Computed values

r2SCAN predicts that orthorhombic SrCaCu (Cmcm) has a unit cell volume (Z = 4) of 406.8 Å³.

PBEsol gives Ta2MoN3 (P-6m2) a unit cell volume (Z = 1) of 62.43 Å³ and a volume per atom of 10.40 Å³.

PET-MAD-S 1.6 (machine-learned potential) predicts that B4PN3 (P-43m) has a unit cell volume (8 atoms) of 59.45 Å³.

vdW-DF-cx gives monoclinic Pb$_3$BiV$_3$O$_{12}$ (Cc) a unit cell volume (Z = 4) of 1238 Å³.